Simulation summary

[SevenNet-l3i5+D3(BJ) (machine-learned potential)] Hf2Te2Se5S3 in P1, No. 1: unit cell volume = 293.5 Å³, number of formula units Z = 1, volume per atom = 24.46 Å³
[r2SCAN+rVV10] MgBeN in R-3m, No. 166: cell volume (hexagonal axes, 18 atoms) = 174.1 Å³
[GFN1-xTB (tight binding)] Ru8Cu in I4/mmm: unit cell volume = 254.3 Å³, number of formula units Z = 2
[PBEsol] SrCaYAgSe4 in P2/m: conventional cell volume (8 atoms) = 202.8 Å³